Within PBEsol, quasi-harmonic to first order, AlYSi (P-6m2) is found to have an average linear thermal expansion coefficient at room temperature (PBEsol) of 11.3 ×10⁻⁶ K⁻¹, a PBEsol mean coefficient of linear thermal expansion (CLTE) between 300 and 1000 K of 12.3 ×10⁻⁶ K⁻¹ and a GGA-PBEsol mean Grüneisen coefficient at room temperature of 1.51. Within PBEsol, quasi-harmonic to first order, Rh3CaB2 (P6/mmm) is found to have an average linear thermal expansion coefficient at room temperature (PBEsol) of 8.4 ×10⁻⁶ K⁻¹, a PBEsol mean coefficient of linear thermal expansion (CLTE) between 300 and 1000 K of 9.5 ×10⁻⁶ K⁻¹, a GGA-PBEsol mean Grüneisen coefficient at room temperature of 1.88, a (1/a)(da/dT) at room temperature from PBEsol of 8.1 ×10⁻⁶ K⁻¹, a b-axis coefficient of thermal expansion α_b at room temperature calculated with PBEsol of 8.1 ×10⁻⁶ K⁻¹ and a PBEsol thermal expansion coefficient of lattice parameter c at room temperature of 9.0 ×10⁻⁶ K⁻¹. Within PBEsol, quasi-harmonic to first order, rocksalt scandium phosphide is found to have an average linear thermal expansion coefficient at room temperature (PBEsol) of 9.3 ×10⁻⁶ K⁻¹, a PBEsol mean coefficient of linear thermal expansion (CLTE) between 300 and 1000 K of 10.2 ×10⁻⁶ K⁻¹, a GGA-PBEsol mean Grüneisen coefficient at room temperature of 1.41 and a PBEsol temperature derivative of pressure at constant volume at room temperature of 2.84 MPa/K. TaTi2N3 (Immm) was studied in PBEsol, quasi-harmonic to first order, where its average linear thermal expansion coefficient at room temperature (PBEsol) equals 7.6 ×10⁻⁶ K⁻¹, its PBEsol mean coefficient of linear thermal expansion (CLTE) between 300 and 1000 K equals 9.1 ×10⁻⁶ K⁻¹, its GGA-PBEsol mean Grüneisen coefficient at room temperature equals 2.13 and its PBEsol temperature derivative of pressure at constant volume at room temperature equals 7.02 MPa/K. Within PBEsol, quasi-harmonic to first order, rock-salt LaP (Fm-3m) is found to have an average linear thermal expansion coefficient at room temperature (PBEsol) of 8.8 ×10⁻⁶ K⁻¹, a PBEsol mean coefficient of linear thermal expansion (CLTE) between 300 and 1000 K of 9.1 ×10⁻⁶ K⁻¹, a GGA-PBEsol mean Grüneisen coefficient at room temperature of 1.38 and a PBEsol temperature derivative of pressure at constant volume at room temperature of 2.03 MPa/K. Within PBEsol, quasi-harmonic to first order, YbRu2Si2 (I4/mmm) is found to have an average linear thermal expansion coefficient at room temperature (PBEsol) of 7.0 ×10⁻⁶ K⁻¹, a PBEsol mean coefficient of linear thermal expansion (CLTE) between 300 and 1000 K of 7.6 ×10⁻⁶ K⁻¹, a GGA-PBEsol mean Grüneisen coefficient at room temperature of 1.30 and a PBEsol temperature derivative of pressure at constant volume at room temperature of 3.03 MPa/K. Within PBEsol, quasi-harmonic to first order, BaSi8 (R-3m) is found to have an average linear thermal expansion coefficient at room temperature (PBEsol) of 4.1 ×10⁻⁶ K⁻¹, a PBEsol mean coefficient of linear thermal expansion (CLTE) between 300 and 1000 K of 4.9 ×10⁻⁶ K⁻¹, a GGA-PBEsol mean Grüneisen coefficient at room temperature of 0.57 and a PBEsol temperature derivative of pressure at constant volume at room temperature of 0.91 MPa/K. TiHf2LiN4 (I-4m2) was studied in PBEsol, quasi-harmonic to first order, where its average linear thermal expansion coefficient at room temperature (PBEsol) equals 9.1 ×10⁻⁶ K⁻¹, its PBEsol mean coefficient of linear thermal expansion (CLTE) between 300 and 1000 K equals 10.5 ×10⁻⁶ K⁻¹ and its GGA-PBEsol mean Grüneisen coefficient at room temperature equals 2.07. Within PBEsol, quasi-harmonic to first order, K2NaInAs2 (Ibam) is found to have an average linear thermal expansion coefficient at room temperature (PBEsol) of 27.5 ×10⁻⁶ K⁻¹, a GGA-PBEsol mean Grüneisen coefficient at room temperature of 1.30 and a PBEsol temperature derivative of pressure at constant volume at room temperature of 1.80 MPa/K. Co2MgLuB8 (Amm2) was studied in PBEsol, quasi-harmonic to first order, where its average linear thermal expansion coefficient at room temperature (PBEsol) equals 7.0 ×10⁻⁶ K⁻¹, its PBEsol mean coefficient of linear thermal expansion (CLTE) between 300 and 1000 K equals 9.1 ×10⁻⁶ K⁻¹, its GGA-PBEsol mean Grüneisen coefficient at room temperature equals 1.41 and its PBEsol temperature derivative of pressure at constant volume at room temperature equals 4.39 MPa/K. sulvanite-type copper tantalum sulfide was studied in PBEsol, quasi-harmonic to first order, where its average linear thermal expansion coefficient at room temperature (PBEsol) equals 12.5 ×10⁻⁶ K⁻¹, its PBEsol mean coefficient of linear thermal expansion (CLTE) between 300 and 1000 K equals 13.2 ×10⁻⁶ K⁻¹, its GGA-PBEsol mean Grüneisen coefficient at room temperature equals 0.89 and its PBEsol temperature derivative of pressure at constant volume at room temperature equals 1.65 MPa/K.